DFT results

crystal	symmetry	system	functional	DMFT band gap in the paramagnetic phase [eV]	maximum single-axis long-lived local moment of the paramagnetic phase from DMFT [μB]	largest single-axis instantaneous local moment from dynamical mean-field theory [μB]
BeAlMoO4	Pnma	double counting: following, bands: r2scan, kelvin: 600	r²SCAN+DMFT at 600 K, paramagnetic	2.3	2.84	2.99